DFT results

Task: estimate the r2SCAN result for tetragonal potassium copper fluoride (K3CuF7) in P4/mbm.
Answer: ΔE_hull 17 meV atom⁻¹, cohesive energy Ec 3.48 eV atom⁻¹, electronic density of states at the Fermi level N(EF) 0.61 per eV per atom, bare electronic specific heat coefficient γ 15.8 mJ/(mol K²) and theoretical density 3.16 g/cc

Task: estimate the r2SCAN result for monoclinic K3NaMg2Pb2 intermetallic in Pm.
Answer: ΔE_hull 31 meV atom⁻¹, cohesive energy Ec 1.80 eV atom⁻¹, electronic density of states at the Fermi level N(EF) 0.011 per eV per atom, bare electronic specific heat coefficient γ 0.24 mJ/(mol K²), theoretical density 3.30 g/cc and formation energy per atom including spin-orbit coupling -0.232 eV atom⁻¹

Q: What does r2SCAN give for monoclinic Ag5Au4Al2 intermetallic in P2/m?
A: The ΔE_hull is 42 meV atom⁻¹, the cohesive energy Ec is 3.35 eV atom⁻¹, the electronic density of states at the Fermi level N(EF) is 0.25 per eV per atom, the bare electronic specific heat coefficient γ is 6.6 mJ/(mol K²), the theoretical density is 12.04 g/cc and the formation energy per atom including spin-orbit coupling is -0.159 eV atom⁻¹.

Q: What does r²SCAN+rVV10 give for tetragonal praseodymium palladium antimonide (PrPdSb2) in P4/nmm (remark: 4f levels left out)?
A: The ΔE_hull is 0.0 meV atom⁻¹, the electronic density of states at the Fermi level N(EF) is 0.62 per eV per atom, the bare electronic specific heat coefficient γ is 5.80 mJ/(mol K²), the theoretical density is 8.19 g/cc and the formation energy per atom including spin-orbit coupling is -0.945 eV atom⁻¹.

Task: estimate the r2SCAN result for orthorhombic DyPdGa2 intermetallic in Cmcm.
Answer: ΔE_hull 0.0 meV atom⁻¹, electronic density of states at the Fermi level N(EF) 0.38 per eV per atom, bare electronic specific heat coefficient γ 3.60 mJ/(mol K²) and theoretical density 9.32 g/cc

Q: What does r2SCAN give for Y2Ni2Zn in Immm?
A: The ΔE_hull is 0.0 meV atom⁻¹, the cohesive energy Ec is 4.23 eV atom⁻¹, the electronic density of states at the Fermi level N(EF) is 0.59 per eV per atom, the bare electronic specific heat coefficient γ is 6.90 mJ/(mol K²) and the theoretical density is 6.55 g/cc.

Task: estimate the r2SCAN result for hexagonal strontium zirconium nickel arsenide (SrZrNi2As2) in P63/mmc.
Answer: ΔE_hull 0.0 meV atom⁻¹, cohesive energy Ec 4.70 eV atom⁻¹, electronic density of states at the Fermi level N(EF) 0.34 per eV per atom, bare electronic specific heat coefficient γ 4.86 mJ/(mol K²) and theoretical density 6.66 g/cc

Q: What does r2SCAN give for monoclinic Ca5Ge5Si2 in C2/m?
A: The ΔE_hull is 113 meV atom⁻¹, the cohesive energy Ec is 3.78 eV atom⁻¹, the electronic density of states at the Fermi level N(EF) is 0.39 per eV per atom, the bare electronic specific heat coefficient γ is 11.2 mJ/(mol K²) and the theoretical density is 3.69 g/cc.

Task: estimate the r2SCAN result for monoclinic Sc4FeAu intermetallic in C2/c.
Answer: ΔE_hull 101 meV atom⁻¹, cohesive energy Ec 4.33 eV atom⁻¹, electronic density of states at the Fermi level N(EF) 0.80 per eV per atom, bare electronic specific heat coefficient γ 11.34 mJ/(mol K²), theoretical density 5.82 g/cc and formation energy per atom including spin-orbit coupling -0.314 eV atom⁻¹

Task: estimate the r2SCAN result for Mn6Co5Rh in Immm.
Answer: ΔE_hull 76 meV atom⁻¹, cohesive energy Ec 4.19 eV atom⁻¹, electronic density of states at the Fermi level N(EF) 0.77 per eV per atom, bare electronic specific heat coefficient γ 21.7 mJ/(mol K²) and theoretical density 8.45 g/cc

Task: estimate the r2SCAN result for Heusler Rh2CuSn.
Answer: ΔE_hull 0.0 meV atom⁻¹, cohesive energy Ec 4.88 eV atom⁻¹, electronic density of states at the Fermi level N(EF) 0.39 per eV per atom, bare electronic specific heat coefficient γ 3.68 mJ/(mol K²), theoretical density 11.06 g/cc and formation energy per atom including spin-orbit coupling -0.364 eV atom⁻¹

Task: estimate the r2SCAN result for orthorhombic calcium gold germanide (CaAu2Ge) in Cmcm.
Answer: ΔE_hull 47 meV atom⁻¹, cohesive energy Ec 3.78 eV atom⁻¹, electronic density of states at the Fermi level N(EF) 0.33 per eV per atom, bare electronic specific heat coefficient γ 3.08 mJ/(mol K²), theoretical density 10.43 g/cc and formation energy per atom including spin-orbit coupling -0.585 eV atom⁻¹

Task: estimate the r2SCAN result for rhombohedral lanthanum titanium sulfide (LaTi4S8) in R-3m.
Answer: ΔE_hull 13 meV atom⁻¹, cohesive energy Ec 5.33 eV atom⁻¹, electronic density of states at the Fermi level N(EF) 0.52 per eV per atom, bare electronic specific heat coefficient γ 15.9 mJ/(mol K²) and theoretical density 3.45 g/cc

Task: estimate the r2SCAN result for tetragonal EuAuAl6 intermetallic in P4/mmm.
Answer: ΔE_hull 4 meV atom⁻¹, cohesive energy Ec 3.77 eV atom⁻¹, electronic density of states at the Fermi level N(EF) 0.25 per eV per atom, bare electronic specific heat coefficient γ 4.72 mJ/(mol K²), theoretical density 5.33 g/cc and formation energy per atom including spin-orbit coupling -0.395 eV atom⁻¹

Q: What does r2SCAN give for tetragonal lanthanum gold aluminum germanide (La2Au4AlGe3) in P-4m2?
A: The ΔE_hull is 8 meV atom⁻¹, the cohesive energy Ec is 4.39 eV atom⁻¹, the electronic density of states at the Fermi level N(EF) is 0.33 per eV per atom, the bare electronic specific heat coefficient γ is 7.8 mJ/(mol K²), the theoretical density is 10.43 g/cc and the formation energy per atom including spin-orbit coupling is -0.731 eV atom⁻¹.

Task: estimate the r2SCAN result for La4MgFe in F-43m.
Answer: ΔE_hull 89 meV atom⁻¹, cohesive energy Ec 3.64 eV atom⁻¹, electronic density of states at the Fermi level N(EF) 1.10 per eV per atom, bare electronic specific heat coefficient γ 15.54 mJ/(mol K²) and theoretical density 5.69 g/cc

Q: What does r2SCAN give for tetragonal strontium silver silicide (SrAg6Si2) in P4/mmm?
A: The ΔE_hull is 26 meV atom⁻¹, the cohesive energy Ec is 3.30 eV atom⁻¹, the electronic density of states at the Fermi level N(EF) is 0.27 per eV per atom, the bare electronic specific heat coefficient γ is 5.67 mJ/(mol K²) and the theoretical density is 7.69 g/cc.

Q: What does r2SCAN give for W3PdB3 in Cmcm?
A: The ΔE_hull is 95 meV atom⁻¹, the cohesive energy Ec is 6.90 eV atom⁻¹, the electronic density of states at the Fermi level N(EF) is 0.28 per eV per atom, the bare electronic specific heat coefficient γ is 4.62 mJ/(mol K²), the theoretical density is 14.83 g/cc and the formation energy per atom including spin-orbit coupling is -0.231 eV atom⁻¹.

Q: What does r2SCAN give for orthorhombic Mg5MoRh6 intermetallic in Immm?
A: The ΔE_hull is 0.0 meV atom⁻¹, the cohesive energy Ec is 4.38 eV atom⁻¹, the electronic density of states at the Fermi level N(EF) is 0.37 per eV per atom, the bare electronic specific heat coefficient γ is 10.6 mJ/(mol K²) and the theoretical density is 7.83 g/cc.

Q: What does r2SCAN give for orthorhombic Zr2ZnGa2 intermetallic in Fdd2?
A: The ΔE_hull is 33 meV atom⁻¹, the cohesive energy Ec is 4.30 eV atom⁻¹, the electronic density of states at the Fermi level N(EF) is 0.61 per eV per atom, the bare electronic specific heat coefficient γ is 7.25 mJ/(mol K²) and the theoretical density is 7.20 g/cc.

Q: What does r2SCAN give for tetragonal Ti4VIn3 intermetallic in P4/mmm?
A: The ΔE_hull is 35 meV atom⁻¹, the cohesive energy Ec is 4.02 eV atom⁻¹, the electronic density of states at the Fermi level N(EF) is 0.65 per eV per atom, the bare electronic specific heat coefficient γ is 12.24 mJ/(mol K²) and the theoretical density is 6.74 g/cc.

Task: estimate the r2SCAN result for orthorhombic RhSbO4 in Cmmm.
Answer: ΔE_hull 34 meV atom⁻¹, cohesive energy Ec 4.50 eV atom⁻¹, electronic density of states at the Fermi level N(EF) 0.06 per eV per atom, bare electronic specific heat coefficient γ 0.78 mJ/(mol K²), theoretical density 7.18 g/cc and formation energy per atom including spin-orbit coupling -1.267 eV atom⁻¹

Q: What does r2SCAN give for Ni2PtCu in Cmmm?
A: The ΔE_hull is 54 meV atom⁻¹, the cohesive energy Ec is 4.78 eV atom⁻¹, the electronic density of states at the Fermi level N(EF) is 0.85 per eV per atom, the bare electronic specific heat coefficient γ is 8.04 mJ/(mol K²), the theoretical density is 12.86 g/cc and the formation energy per atom including spin-orbit coupling is -0.059 eV atom⁻¹.

Task: estimate the r2SCAN result for Ca2FeGe2 in C2/m.
Answer: ΔE_hull 102 meV atom⁻¹, cohesive energy Ec 3.82 eV atom⁻¹, electronic density of states at the Fermi level N(EF) 0.16 per eV per atom, bare electronic specific heat coefficient γ 1.85 mJ/(mol K²) and theoretical density 4.32 g/cc